Calculated properties

[DFT (PBEsol)] Mo4GaGeC2(11-20) slab (No. 187), d_slab = 4.6 Å: D(E) averaged from about 0.2 eV below to about 0.2 eV above E_F = 0.719 states/eV per atom
[DFT (PBEsol)] Ti2MoCoIr2Si3 (No. 38): D(E) averaged from about 0.2 eV below to about 0.2 eV above E_F = 0.735 states/eV per atom
[vdW-DF3-opt2] LaCoSi2 (No. 63): D(E) averaged from about 0.2 eV below to about 0.2 eV above E_F = 0.609 states/eV per atom
[r2SCAN meta-GGA] γ''-NbNi3 (I4/mmm), -1% uniaxial strain along [001]: D(E) averaged from about 0.2 eV below to about 0.2 eV above E_F = 0.399 states/eV per atom, Fermi-surface average of v_F = 4.207 10⁵ m/s, total energy per atom referenced to zero strain = 0.823 meV per atom, stress along the uniaxial loading direction (positive for tension) = -2.128 GPa
[vdW-DF-C09] MgHfZrAg (P4mm): D(E) averaged from about 0.2 eV below to about 0.2 eV above E_F = 0.501 states/eV per atom, Fermi-surface average of v_F = 4.311 10⁵ m/s
[r2SCAN meta-GGA] HoSH (P-6m2): D(E) averaged from about 0.2 eV below to about 0.2 eV above E_F = 1.733 states/eV per atom, Fermi-surface average of v_F = 0.410 10⁵ m/s, spin polarization near the Fermi level = -97.67 %, largest on-site spin moment = 3.849 μ_B
[r2SCAN+rVV10] Nb5Te4 (I4/m): D(E) averaged from about 0.2 eV below to about 0.2 eV above E_F = 0.569 states/eV per atom
[vdW-DF2] SrPt3Si2 (No. 191) (remark: doubtful): D(E) averaged from about 0.2 eV below to about 0.2 eV above E_F = 0.555 states/eV per atom
[HSE06 hybrid DFT] AgAl7 (Cmmm): D(E) averaged from about 0.2 eV below to about 0.2 eV above E_F = 0.290 states/eV per atom
[SCAN] FePtNi (I4mm), +0.8% biaxial strain in the (110) plane: D(E) averaged from about 0.2 eV below to about 0.2 eV above E_F = 0.690 states/eV per atom, Fermi-surface average of v_F = 4.635 10⁵ m/s, spin polarization near the Fermi level = -53.81 %, largest on-site spin moment = 3.169 μ_B
[HSE06 hybrid DFT] Ti4O5 (No. 87), -1% (001) biaxial strain: D(E) averaged from about 0.2 eV below to about 0.2 eV above E_F = 0.259 states/eV per atom, total energy per atom referenced to zero strain = 3.140 meV per atom, average of the two in-plane principal stresses (tension taken as positive) = -5.371 GPa
[DFT (PBEsol)] Zr2CoGe(010) slab (No. 11), d_slab = 11.2 Å: D(E) averaged from about 0.2 eV below to about 0.2 eV above E_F = 0.853 states/eV per atom